Calculated properties

Ga3AlN4 (No. 215), substitutional Si on the Ga site, growth conditions giving the lowest defect formation energy by r2SCAN with HSE06 band edges -> defect formation enthalpy with the Fermi energy at midgap -0.57 eV
CaGa2Se4 (Fddd), Ho on Ca's site, site 8a at 0.12 0.12 0.12, in the growth that favours it most by r2SCAN with HSE06 band edges -> defect formation enthalpy with the Fermi energy at midgap 0.56 eV
Mg5Se4S (Immm), S on Se's site, site 4j at 0.5 0 0.1, in the growth that favours it most by r2SCAN with HSE06 band edges -> defect formation enthalpy with the Fermi energy at midgap 0.04 eV
zircon-type YAsO4 (I41/amd), Cl on O's site, in the growth that favours it most by r2SCAN with HSE06 band edges (remark: further charges may be stable) -> defect formation enthalpy with the Fermi energy at midgap 2.48 eV
AuAsS (No. 29), substitutional F on the S site, growth conditions giving the lowest defect formation energy by r2SCAN+rVV10 with HSE06 band edges -> defect formation enthalpy with the Fermi energy at midgap 1.87 eV
InAsS3 (No. 36), substitutional Ge on the As site, growth conditions giving the lowest defect formation energy by r2SCAN+rVV10 with HSE06 band edges -> defect formation enthalpy with the Fermi energy at midgap 0.42 eV
BaMg2P2 (P-3m1), P vacancy, in the growth that favours it most by r2SCAN+rVV10 with HSE06 band edges (remark: further charges may be stable) -> defect formation enthalpy with the Fermi energy at midgap 0.58 eV
SrAu2S2 (I41/amd), Au on Sr's site, in the growth that favours it most by r2SCAN+rVV10 with HSE06 band edges -> defect formation enthalpy with the Fermi energy at midgap 0.84 eV
Rb3PdH5 (No. 127), interstitial Cu atom, growth conditions giving the lowest defect formation energy by r2SCAN with HSE06 band edges -> defect formation enthalpy with the Fermi energy at midgap 0.89 eV
BiAl2Se4 (No. 126), substitutional F on the Se site, growth conditions giving the lowest defect formation energy by r2SCAN+rVV10 with HSE06 band edges (remark: further charges may be stable) -> defect formation enthalpy with the Fermi energy at midgap 1.42 eV
Tl2(IO3)3 (No. 2), substitutional S on the O site, Wyckoff position 2i (0.41, 0.2, 0.41), chemical potentials set by the decomposition products by r2SCAN with HSE06 band edges (remark: further charges may be stable) -> defect formation enthalpy with the Fermi energy at midgap 7.57 eV
CuHg2AlTe4 (Pmn21), Cu vacancy, in the growth that favours it most by r2SCAN+rVV10 with HSE06 band edges -> defect formation enthalpy with the Fermi energy at midgap -0.06 eV
monoclinic HfO2 (P21/c), interstitial Ag, in the growth that favours it most by r2SCAN with HSE06 band edges (remark: further charges may be stable) -> defect formation enthalpy with the Fermi energy at midgap 4.51 eV
La3ZnGaSe7 (No. 173), substitutional Mg on the La site, growth conditions giving the lowest defect formation energy by r2SCAN+rVV10 with HSE06 band edges (remark: further charges may be stable) -> defect formation enthalpy with the Fermi energy at midgap 1.05 eV
BiIn2Se4 (No. 126), substitutional P on the Se site, growth conditions giving the lowest defect formation energy by r2SCAN+rVV10 with HSE06 band edges (remark: further charges may be stable) -> defect formation enthalpy with the Fermi energy at midgap 0.76 eV
SrSnO3 (Cmcm), O vacancy, site 4c at 0 0.93 0.25, in the growth that favours it most by r2SCAN with HSE06 band edges -> defect formation enthalpy with the Fermi energy at midgap 0.22 eV
HgBeSe2 (No. 122), Se vacancy, growth conditions giving the lowest defect formation energy by r2SCAN with HSE06 band edges -> defect formation enthalpy with the Fermi energy at midgap 1.39 eV
Cd2SeS (No. 115), Se-on-S antisite, growth conditions giving the lowest defect formation energy by r2SCAN+rVV10 with HSE06 band edges -> defect formation enthalpy with the Fermi energy at midgap 0.03 eV
Ca3Ge2P4 (No. 14), Ca vacancy, crystallographic site 4e at (0.22, 0.18, 0.01), synthesis conditions most favoring the defect by r2SCAN with HSE06 band edges (remark: further charges may be stable) -> defect formation enthalpy with the Fermi energy at midgap 1.87 eV
AgCd2AlS4 (I-42m), Cd on Ag's site, in the growth that favours it most by r2SCAN with HSE06 band edges -> defect formation enthalpy with the Fermi energy at midgap -0.07 eV
Mg3V2O8 (R-3m), F on O's site, site 18h at 0.15 0.85 0.58, in the growth that favours it most by r2SCAN with HSE06 band edges -> defect formation enthalpy with the Fermi energy at midgap 0.49 eV
BiScTe3 (No. 160), Bi-on-Sc antisite, growth conditions giving the lowest defect formation energy by r2SCAN+rVV10 with HSE06 band edges (remark: further charges may be stable) -> defect formation enthalpy with the Fermi energy at midgap -0.05 eV
Sr2VN3 (No. 15), substitutional O on the N site, Wyckoff position 8f (0.22, 0.34, 0.37), at the chemical potential limit most favorable to the defect by r2SCAN with HSE06 band edges (remark: further charges may be stable) -> defect formation enthalpy with the Fermi energy at midgap -0.34 eV
Cu2CdGeSe2S2 (No. 42), Cu vacancy, growth conditions giving the lowest defect formation energy by r2SCAN with HSE06 band edges -> defect formation enthalpy with the Fermi energy at midgap 0.30 eV